formula	space group	theory	bulk modulus [GPa]
Zn2AgSrGe	Imm2, no. 44	r2SCAN	64
LuYGaSbO7	Imma	r2SCAN	195
CrGaGeO6	P42nm, no. 102	r²SCAN+U	236
MgCu2SiSe2S2	C2, no. 5	r2SCAN	74
SnBeSb2	I-42d, no. 122	PBEsol	52
Rh2FeSc	Fm-3m, no. 225	r2SCAN	175
AgRu4Y5	P4/mmm, no. 123	r2SCAN	102
Co2Cu2Al	I4/mmm	LDA	207
Pd2LaSiP	I4mm, no. 107	r2SCAN	129
Pd2Ba3P2	Immm, no. 71	r²SCAN+rVV10	48
CaTiH4	R-3m	PBEsol	86
Hg2AgBTe4	I-4, no. 82	PET-OMat-S (machine-learned potential)	42
RhRa2O5	Pnma, no. 62	r2SCAN	80
AgYBaTe2S	Cmcm, no. 63	r²SCAN+rVV10	48
cryolite-type NiNa3F6	-	r2SCAN	54
Ba6GeP2	C2/m	r²SCAN+rVV10	20